DFT results

formula  space group  case  theory  remark  result
Ag2InAlSe4  I-4  -  r2SCAN+rVV10 and r2SCAN  -  wavenumber of the most intense Raman band 171 cm^-1; area percentage of the strongest Raman peak 64; scattering efficiency of the most intense Raman band 5600 ×10⁻⁹ per cm per sr; total Raman efficiency S_tot 8800 ×10⁻⁹ per cm per sr; isotropic average of the electronic dielectric tensor 6.98
double perovskite Sr2HoRuO6  -  -  r2SCAN and HSE06  -  electronic part of the relative permittivity (εel) 4.82; ionic permittivity 17.0; refractive index 2.19; birefringence magnitude 0.017; sub-gap reflectivity R 0.140; electronic contribution to the polarizability 18.2 Å³ per formula unit
AgSnTe2  R-3m  -  r2SCAN+rVV10  -  plasma energy 4.73 eV; rms electron group velocity at EF 10.4 ×10⁵ m/s; bulk resistivity × electron mean free path 23.0 ×10⁻¹⁶ Ω m²; smallest intraband plasma frequency 4.57 eV; Drude plasma energy (maximum over directions) 4.81 eV; resistivity × MFP along the best axis 22.2 ×10⁻¹⁶ Ω m²
Cs2PSe5  P-1  mobile holes (h⁺)  HSE06 + SOC  -  maximum power factor divided by relaxation time at 300 K 5.5 ×10¹⁰ W/(m K² s); maximum power factor divided by relaxation time at 600 K 6.3 ×10¹⁰ W/(m K² s); maximum power factor divided by relaxation time at 900 K 6.8 ×10¹⁰ W/(m K² s)
NaAg2TlCl6  R3  -  WC  doubtful  hole effective mass mh* harmonically averaged over directions 1.697 m0
La2LuTh4N7  P1  (21-1) face  r2SCAN  -  surface energy γ 1.09 J m⁻²
iron telluride (FeTe)  Cmme  double counting: fixed, bands: r2scan, kelvin: 600  r2SCAN+DMFT at 600 K with a fixed double counting, paramagnetic, with an assumed rate for phonons  -  ρ_DMFT(600 K) 510 micro-ohm cm
Tl2NbOCl5  I4mm  -  r2SCAN+rVV10 shifted to the HSE06 gap  -  zero-frequency electronic refractive index 2.06; electronic part of the relative permittivity (εel) 4.23; refractive index at 589 nm 2.13; birefringence Δn at long wavelengths 0.025; optical anisotropy Δn (589 nm) 0.047; νd 19
Ca4In3Ge4  C2/m  -  r2SCAN  -  number of electrons in occupied 4p states per Ge atom 3.4; normalized first moment of the occupied Ge 4p projected density of states about EF -2.76 eV
ordered In0.6Al0.4As0.2Sb0.8  R3m  -  HSE12  -  cell volume per atom 31.1 Å3/atom
RaMnI4  I41/amd  -  r2SCAN+U+rVV10  -  number of electrons in occupied 3d states per Mn atom 5.3; occupied Mn 3d band centre relative to the VBM -3.28 eV; number of electrons in occupied 5p states per I atom 5.7; occupied I 5p band centre relative to the VBM -1.04 eV
Fd-3m ZnGa2O4(100) on Pa-3 PtAs2(100)  -  -  r2SCAN+rVV10  -  work of separation per unit area 1.87 J m⁻²; smallest cross-interface atomic separation 1.81 Å; interface dipole 0.683 eV
ordered Cd0.5Zn0.5Se0.25Te0.75  P-4m2  -  HSE06  -  cell volume per atom 30.4 Å3/atom
Sc11Se12  Cmmm  -  r2SCAN  -  mass density 4.94 g/cm^3; signed distance to the hull of all other phases (positive above) 16 meV/atom; cohesion energy 5.12 eV atom⁻¹; DOS(EF) 0.55 per eV per atom
Hf4AuC2P  P-6m2  -  PET-OMat-S (machine-learned potential)  -  softest optical mode frequency at q = 0 (negative if unstable) 61.53 cm^-1
YMg2In3  P4/mmm  -  r2SCAN  -  mass density 5.67 g/cm^3; signed distance to the hull of all other phases (positive above) 26 meV/atom; cohesion energy 2.82 eV atom⁻¹; DOS(EF) 0.32 per eV per atom